{"formula": "Pd3Pt5Ag", "sg": "Imm2", "xc": "r2SCAN meta-GGA", "cell volume (18 atoms) [Å³]": 275.3}
{"formula": "SrCaSCl2", "sg": "P2/m", "xc": "r²SCAN+rVV10", "cell volume V [Å³]": 274.9, "number of formula units Z": 2}
{"formula": "Y3Ni2PdAl3", "sg": "P-6", "xc": "r²SCAN+rVV10", "cell volume V (Z = 1) [Å³]": 166.4}
{"formula": "HfZr3Pb2C2", "sg": "P3m1", "xc": "r2SCAN meta-GGA", "volume of the unit cell [Å³]": 148.0, "number of atoms in the cell": 8}
{"formula": "RhGa2Al6", "sg": "P-62m", "xc": "HSE12s", "volume of the conventional unit cell [Å³]": 147.0, "number of atoms in the cell": 9}
{"formula": "fcc aluminum", "xc": "DFT (PBE)", "unit-cell volume [Å³]": 66.05, "number of atoms in the cell": 4}
{"formula": "Ti6Au3Tl", "sg": "P-6m2", "xc": "r²SCAN+rVV10", "cell volume (10 atoms) [Å³]": 178.7, "volume per atom [Å³]": 17.87}
{"formula": "antimony selenoiodide", "sg": "P63mc", "xc": "rev-vdW-DF2", "unit-cell volume (6 atoms) [Å³]": 196.6}